Simulation summary

| Crystal | Space group | Functional | Result |
|---|---|---|---|
| lanthanum sulfofluoride (LaSF) | P4/nmm, tetragonal | r²SCAN | hole mass (in the ab plane) 2.3 m_e; hole mass (along c) 0.81 m_e |
| Be₂MgH₆ | Ibam, orthorhombic | r²SCAN | hole mass (along a) 0.66 m_e; hole mass (along b) 2.7 m_e; hole mass (along c) 4.5 m_e |
| TcNa₂CsO₄ | I-42m, tetragonal | r²SCAN | hole mass (in the ab plane) 5.7 m_e; hole mass (along c) 4.6 m_e |
| SnAg₂Se₃ | Cmc2₁, orthorhombic | r2SCAN+rVV10 | hole mass (along c) 0.82 m_e; hole mass (along b) 1.2 m_e; hole mass (along a) 2.6 m_e |
| PuScNa₂Te₄ | P2/m, monoclinic | r2SCAN+rVV10 | hole mass (along a) 0.23 m_e; hole mass (along b) 0.78 m_e; hole mass (normal to the ab plane) 3.0 m_e |
| In₂NaKCl₈ | I-4, tetragonal | r2SCAN+rVV10 | hole mass (in the ab plane) 3.6 m_e |
| NaKRbH₃ | P2₁/m, monoclinic | r²SCAN | hole mass (along [101]) 2.4 m_e; hole mass (at 22° from [10−1]) 5.6 m_e; hole mass (along b) 6.8 m_e |
| CdNaCsS₂ | I-4m2, tetragonal | r2SCAN+rVV10 | hole mass (in the ab plane) 3.6 m_e; hole mass (along c) 0.66 m_e |
| C₁₅H₁₅N₃O₅S | P-1, triclinic | r2SCAN+rVV10 | hole mass (along a) 8.0 m_e |
| MgMnWO6 | P42nm | r2SCAN+U | hole mass (in the ab plane) 1.7 m_e; hole mass (along c) 2.2 m_e |
| Np₂CdRb₂Se₆ | C2/m, monoclinic | r2SCAN+rVV10 | hole mass (along a) 0.85 m_e; hole mass (along b) 8.0 m_e |
| C20H15N3O2 | P-1 | r2SCAN+rVV10 | hole mass (at 12° from the normal to the ac plane) 2.0 m_e; hole mass (at 13° from the normal to the ab plane) 3.9 m_e; hole mass (at 10° from a) 12 m_e |
| Ba₂TeS₄ | P2₁/m, monoclinic | r2SCAN+rVV10 | hole mass (at 5° from [101]) 0.66 m_e; hole mass (at 19° from [10−1]) 5.0 m_e; hole mass (along b) 10 m_e |
| GdCrSO6 | P-31c | r2SCAN+U | hole mass (in the ab plane) 18 m_e; hole mass (along c) 15 m_e |
| CsSrPSe4 | P21/m | r2SCAN+rVV10 | hole mass (along b) 0.45 m_e; hole mass (along a) 4.8 m_e; hole mass (normal to the ab plane) 32 m_e |
| Nb₂NiMg₂O₈ | C2/c, monoclinic | r2SCAN+U | hole mass (along c) 1.6 m_e; hole mass (along b) 4.1 m_e; hole mass (along a) 9.4 m_e |
| CdAg₂O₄ | I4₁/amd, tetragonal | r²SCAN | hole mass (in the ab plane) 3.8 m_e; hole mass (along c) 1.7 m_e |
| SnCaK₂Se₄ | I-42m, tetragonal | r2SCAN+rVV10 | hole mass (in the ab plane) 1.0 m_e; hole mass (along c) 4.0 m_e |
| NpTl₃K₂O₆ | C2/m, monoclinic | r²SCAN | hole mass (along b) 0.83 m_e; hole mass (at 14° from the normal to the ab plane) 1.1 m_e; hole mass (at 14° from a) 1.7 m_e |
| zircon-type V₂ThPbO₈ | I-4m2, tetragonal | r²SCAN | hole mass (in the ab plane) 1.6 m_e; hole mass (along c) 0.99 m_e |
| Pb₃AsO₄Br₃ | R3m, rhombohedral | r2SCAN+rVV10 | hole mass (in the ab plane) 6.9 m_e; hole mass (along c) 1.6 m_e |
| CoNaRbBr₄ | P2₁/m, monoclinic | r2SCAN+U+rVV10 | hole mass (along b) 3.5 m_e; hole mass (at 7° from a) 7.5 m_e; hole mass (at 7° from the normal to the ab plane) 40 m_e |
| Sr2Cu2US5 | C2/m | r²SCAN | hole mass (along b) 1.5 m_e |
| Ga₂Cs₄S₅ | P-1, triclinic | r2SCAN+rVV10 | hole mass (at 10° from [1−10]) 6.5 m_e; hole mass (at 7° from c) 15 m_e; hole mass (at 23° from [110]) 33 m_e |